Computed values

compound	symmetry	theory	result
orthorhombic AuCu₃In₂	Amm2, No. 38	N12	unit cell volume (12 atoms) 190.5 Å³
rhombohedral ZnHg₃S₃Se	R3m, No. 160	DFT (LDA)	unit cell volume (hexagonal axes) 569.7 Å³; number of formula units Z 3
MoCrIr6	P4/mmm	PET-OMat-S (machine-learned potential)	volume of the unit cell (8 atoms) 114.7 Å³
monoclinic CaAg₂In₂	C2/m, No. 12	DFT (r2SCAN)	cell volume V (Z = 2) 243.6 Å³
Ba2LaNbO6	C2/m	SevenNet-0 (machine-learned potential)	volume of the unit cell (20 atoms) 333.7 Å³
trigonal Ge₂As₂Te₅	P3̄m1, No. 164	rev-vdW-DF2	conventional cell volume 248.7 Å³; number of formula units Z 1
rhombohedral ordered InTe₀.₅Se₀.₅	R3m, No. 160	r2SCAN+D3(BJ)	cell volume (hexagonal axes) 392.5 Å³; number of atoms in the cell 12; volume per atom 32.71 Å³
monoclinic Ti₃V₅O₁₆	Cm, No. 8	r2SCAN+U	unit-cell volume 525.6 Å³; number of formula units Z 2
cubic V₆RuPd	Pm3̄, No. 200	SevenNet-0 (machine-learned potential)	conventional cell volume 110.1 Å³; number of formula units Z 1; volume per atom 13.76 Å³
trigonal GeP₄S₇	P3̄m1, No. 164	rev-vdW-DF2	unit cell volume (Z = 1) 220.7 Å³
Ti2Pd2GaAl	P-6m2	DFT (r2SCAN)	volume of the conventional unit cell 91.74 Å³; number of atoms in the cell 6
Na	P63/mmc	DFT (LDA)	unit cell volume (2 atoms) 66.79 Å³
orthorhombic KAgF₃	Pnma, No. 62	DFT (PBEsol)	volume of the conventional unit cell 315.2 Å³; number of atoms in the cell 20
rock-salt VN	Fm-3m	rSCAN	cell volume (8 atoms) 68.98 Å³
tetragonal MgAg₂SnS₄	I4̄, No. 82	vdW-DF-cx	conventional cell volume 382.2 Å³; number of formula units Z 2
monoclinic LiSCN	C2/m, No. 12	r2SCAN+rVV10	volume of the unit cell 240.0 Å³; number of atoms in the cell 16
rhombohedral Cd₅SeTe₄	R3m, No. 160	MACE-MPA-0 (machine-learned potential)	unit cell volume (hexagonal axes) 1064 Å³; number of formula units Z 3; volume per atom 35.47 Å³
orthorhombic Be₂AlPN₄	Pnma, No. 62	DFT (r2SCAN)	unit cell volume 275.2 Å³; number of formula units Z 4; volume per atom 8.600 Å³
monoclinic AuAsO₄	C2/c, No. 15	DFT (r2SCAN)	conventional cell volume (Z = 4) 368.4 Å³
trigonal VMo₇N₈	P3m1, No. 156	DFT (PBEsol)	cell volume V 154.8 Å³; number of formula units Z 1
trigonal NiIrCl₆	P3̄1c, No. 163	r2SCAN+rVV10	cell volume V 342.1 Å³; number of atoms in the cell 16
rhombohedral MgZn₃V₂O₈	R3̄m, No. 166	DFT (r2SCAN)	cell volume (hexagonal axes, 42 atoms) 441.2 Å³; volume per atom 10.50 Å³
tetragonal MgCdZn₂O₄	P4mm, No. 99	rev-vdW-DF2	cell volume V 107.0 Å³; number of formula units Z 1
triclinic KNa₂YBr₃Cl₃	P1, No. 1	PET-MAD-S 1.6 (machine-learned potential)	volume of the conventional unit cell (10 atoms) 308.2 Å³; volume per atom 30.82 Å³
monoclinic CaMg₃Se₄	Cm, No. 8	hybrid DFT (HSE06)	cell volume V (Z = 2) 456.1 Å³; volume per atom 28.50 Å³
orthorhombic WTi₂VSe₈	Cmm2, No. 35	DFT (PBEsol)	volume of the conventional unit cell (Z = 2) 506.5 Å³; volume per atom 21.11 Å³
L21 Rh₂CuSn	-	OFR2	unit-cell volume 230.4 Å³; number of atoms in the cell 16
orthorhombic NaS	Immm, No. 71	SCAN+rVV10	unit cell volume 180.3 Å³; number of atoms in the cell 8
orthorhombic BaMgGe₂	Pnma, No. 62	DFT (r2SCAN)	volume of the conventional unit cell 414.1 Å³; number of formula units Z 4; volume per atom 25.88 Å³
CsBSe3	P21/c	PET-OMAD-S (machine-learned potential)	volume of the unit cell (Z = 4) 564.1 Å³
Pb2SbVO6	Amm2	MACE-MPA-0 (machine-learned potential)	unit cell volume (20 atoms) 271.3 Å³
tetragonal MgZr₄N₅	I4/m, No. 87	DFT (r2SCAN)	unit cell volume (20 atoms) 235.0 Å³; volume per atom 11.75 Å³